{"formula": "Zn3NF3", "sg": "Pm-3m", "xc": "PET-MAD-S 1.6 (machine-learned potential)", "unit cell volume [Å³]": 76.57, "number of formula units Z": 1}
{"formula": "tetragonal Cl1 Mn2 P1", "sg": "No. 99", "xc": "r2SCAN+rVV10", "unit cell volume [Å³]": 80.64, "number of formula units Z": 1}
{"formula": "rhombohedral La2 Ni3 O9", "sg": "No. 166", "xc": "r2SCAN+U", "unit cell volume (hexagonal axes, 42 atoms) [Å³]": 512.4, "volume per atom [Å³]": 12.20}
{"formula": "orthorhombic Co1 Ni1 W2", "sg": "No. 47", "xc": "PET-OMat-S (machine-learned potential)", "unit cell volume (4 atoms) [Å³]": 53.07, "volume per atom [Å³]": 13.27}
{"formula": "trigonal Mo3 Nb4 W2", "sg": "No. 164", "xc": "GGA-PBEsol", "unit cell volume [Å³]": 146.6, "number of formula units Z": 1}
{"formula": "orthorhombic Rb1 Sb1", "sg": "No. 19", "xc": "GGA-PBE", "unit cell volume [Å³]": 718.9, "number of atoms in the cell": 16}
{"formula": "orthorhombic Cu6 Ge1 Sn1", "sg": "No. 25", "xc": "SevenNet-0 (machine-learned potential)", "unit cell volume [Å³]": 109.0, "number of formula units Z": 1}
{"formula": "antifluorite Li2Se", "sg": "Fm-3m", "xc": "revPBE", "unit cell volume [Å³]": 225.5, "number of atoms in the cell": 12}
{"formula": "orthorhombic tantalum pentoxide", "sg": "No. 59", "xc": "PET-OMAD-S (machine-learned potential)", "remark": "doubtful", "unit cell volume [Å³]": 192.9, "number of formula units Z": 2}
{"formula": "triclinic Cr1 Hg3 O6", "sg": "No. 2", "xc": "r2SCAN+rVV10", "unit cell volume (20 atoms) [Å³]": 291.4, "volume per atom [Å³]": 14.57}
{"formula": "La4PTe3", "sg": "Cmmm", "xc": "GGA-PBEsol", "unit cell volume [Å³]": 498.5, "number of formula units Z": 2}
{"formula": "monoclinic Al1 Ca2 Sn3", "sg": "No. 8", "xc": "HSE06", "unit cell volume (12 atoms) [Å³]": 323.2}
{"formula": "orthorhombic Ca1 Nb1 O3", "sg": "No. 74", "xc": "r²SCAN", "unit cell volume (Z = 4) [Å³]": 246.8}
{"formula": "monoclinic Ge5 S3 Se2", "sg": "No. 12", "xc": "PET-OMAD-S (machine-learned potential)", "unit cell volume (20 atoms) [Å³]": 399.9, "volume per atom [Å³]": 20.00}
{"formula": "monoclinic Ac1 As1 O4", "sg": "No. 14", "xc": "r²SCAN", "unit cell volume (24 atoms) [Å³]": 357.6, "volume per atom [Å³]": 14.90}
{"formula": "cubic Be1 Ir2 Se4", "sg": "No. 227", "xc": "r²SCAN", "unit cell volume (Z = 8) [Å³]": 1077, "volume per atom [Å³]": 19.23}